{"formula": "TiO", "sg": "P-62m", "xc": "HSE06", "remark": "doubtful: the average over energy may be far from the value at the Fermi level itself, and can even change the other way", "density of states within about 0.4 eV of the Fermi level [states/eV per atom]": 0.076}
{"formula": "SrCe(PO4)2", "sg": "C2/m, monoclinic", "xc": "r2SCAN shifted to the HSE06 gap", "refractive index at long wavelengths": 1.79, "electronic permittivity": 3.20, "refractive index at 589 nm": 1.86, "birefringence at long wavelengths": 0.066, "birefringence at 589 nm": 0.070, "Abbe number": 13}
{"formula": "NiPtCu6", "sg": "P4/mmm", "xc": "r²SCAN", "calculated band gap [eV]": 0.00}
{"formula": "CaMg4Zn", "sg": "Pmma, orthorhombic", "xc": "r²SCAN", "shear modulus [GPa]": 19.6, "Young's modulus [GPa]": 50.1, "Poisson ratio": 0.28, "density [g/cm³]": 2.34, "hydrostatic bulk modulus [GPa]": 37.1, "universal anisotropy index": 3.9}